First-principles data

[the study of a defect (r²SCAN+rVV10, against HSE06's band edges)] NaSmTe2 (space group R-3m, rhombohedral), hydrogen interstitial defect (H_i): defect formation enthalpy at mid-gap EF under the growth conditions most favourable to the defect = 1.80 eV